Formula & Space group & System & Functional & Remark & Result \\
\hline
AgNi$_{2}$Sn & Fm$\bar{3}$m, #225 & - & PBEsol & - & average volume per atom 14.1 Å³/atom \\
rock-salt ScAs & - & - & PBE & - & D(E) averaged from about 0.2 eV below to about 0.2 eV above E$_{F}$ 0.133 states/eV per atom \\
Pt$_{3}$PdSi$_{2}$ & Amm2, #38 & - & PBEsol & - & unit cell dimension a 7.167 Å; b lattice parameter 11.15 Å; c lattice constant 6.431 Å; theoretical density 14.49 g cm⁻³; average nearest-neighbor distance ⟨d$_{NN}$⟩ 2.431 Å; shortest center-to-vertex distance in the Pd coordination polyhedron 2.530 Å \\
B2 TiRu & Pm-3m & - & r2SCAN & - & e-ph coupling constant 0.130; electronic mean free path ℓ at 300 K 36.99 nm \\
CaCdZn$_{10}$ & P6/mmm, #191 & uniaxially strained by +2.4% along [11$\bar{2}$0] & PBE & doubtful & E$_{strain}$ 0.191 meV per atom \\
RhCuAl2 & P4/mmm & - & LDA & - & D(E) averaged from about 0.2 eV below to about 0.2 eV above E$_{F}$ 0.282 states/eV per atom; average electron speed at the Fermi level 7.357 10⁵ m/s \\
Hf3PbC2 & P63/mmc & - & r2SCAN & - & magnetic moment 0.00 Bohr magnetons per atom \\
V$_{4}$SeS$_{3}$ & Cmcm, #63 & - & r2SCAN & - & theoretical density 4.81 g cm⁻³; energy above the convex hull of competing phases 11 meV per atom; cohesive energy 5.00 eV/atom \\
In$_{2}$SeS & R3m, #160 & two-dimensional (2D) nanosheet, 2-layer slab & PBE+D3(BJ) & - & cleavage energy E$_{cl}$ 0.30 J m⁻² \\
BaCoSi2O6 & P-421m & - & r²SCAN+U & - & theoretical density 4.06 g cm⁻³ \\
Na2MnH2O & R3m & - & r2SCAN & - & largest atomic magnetic moment 3.48 μ_B; magnetic polarization J 0.00 T; energy change from FM to the most stable non-FM ordering -227 meV per magnetic atom \\
HfSnZrTiS$_{8}$ & P2/m, #10 & - & PBE & doubtful: it includes the strain energy of another functional's geometry & formation energy -1.19 eV/atom \\